Simulation summary

V2In2O7 (space group C2/m) by r²SCAN+U => shear modulus 47 GPa, Young's modulus 126 GPa
AlGa2Ru2 (space group I4/mmm) by DFT-r2SCAN => shear modulus 93 GPa, Young's modulus 239 GPa
La2S3 (space group P21/m) by DFT-r2SCAN => shear modulus 24 GPa, Young's modulus 64 GPa
Hg2Yb (space group P6/mmm) by DFT-r2SCAN => shear modulus 24 GPa, Young's modulus 62 GPa
AuGaCr4S8 (space group F-43m) by DFT-r2SCAN => shear modulus 40.0 GPa, Young's modulus 105 GPa, Poisson ratio 0.32, density 4.75 g/cm³, hydrostatic bulk modulus 95.8 GPa, universal anisotropy index 0.10
NiNb3Si3 (space group C2/m) by DFT-r2SCAN => shear modulus 106 GPa, Young's modulus 272 GPa, Poisson ratio 0.28, density 6.89 g/cm³, hydrostatic bulk modulus 208 GPa, universal anisotropy index 0.21
YLaO2 (space group R-3m) by DFT-PBEsol => shear modulus 43 GPa, Young's modulus 112 GPa
CaSc6Se8 (space group Fm-3m) by DFT-r2SCAN => shear modulus 50.2 GPa, Young's modulus 123 GPa, Poisson ratio 0.23, density 4.77 g/cm³, hydrostatic bulk modulus 75.5 GPa, universal anisotropy index 0.50
YLaS2 (space group R-3m) by DFT-r2SCAN => shear modulus 45.8 GPa, Young's modulus 118 GPa, Poisson ratio 0.28, density 5.22 g/cm³, hydrostatic bulk modulus 90.9 GPa, universal anisotropy index 2.4
ScO (space group Fm-3m) by DFT-r2SCAN => shear modulus 109 GPa, Young's modulus 276 GPa, Poisson ratio 0.26, density 4.61 g/cm³, hydrostatic bulk modulus 193 GPa, universal anisotropy index 0.67
Sc4CNS2 (space group P2/m) by r²SCAN+rVV10 => shear modulus 105 GPa, Young's modulus 253 GPa
RuSc2C2 (space group P4/mbm) by DFT-r2SCAN => shear modulus 149 GPa, Young's modulus 362 GPa, Poisson ratio 0.22, density 6.26 g/cm³, hydrostatic bulk modulus 212 GPa, universal anisotropy index 0.03
AlZn2Y2 (space group Cmmm) by DFT-r2SCAN => shear modulus 39.2 GPa, Young's modulus 99.0 GPa, Poisson ratio 0.26, density 5.22 g/cm³, hydrostatic bulk modulus 68.2 GPa, universal anisotropy index 0.85
Zn2MgO3 (space group P-3m1) by DFT-r2SCAN => shear modulus 86.2 GPa, Young's modulus 224 GPa, Poisson ratio 0.30, density 5.87 g/cm³, hydrostatic bulk modulus 184 GPa, universal anisotropy index 0.58
Ta2CTeS (space group P3m1) by r²SCAN+rVV10 => shear modulus 52.0 GPa, Young's modulus 127 GPa, Poisson ratio 0.22, density 10.1 g/cm³, hydrostatic bulk modulus 62.2 GPa, universal anisotropy index 3.5
Ni4Sc2YGe4 (space group Immm) by DFT-r2SCAN => shear modulus 86.3 GPa, Young's modulus 213 GPa, Poisson ratio 0.24, density 6.89 g/cm³, hydrostatic bulk modulus 135 GPa, universal anisotropy index 0.06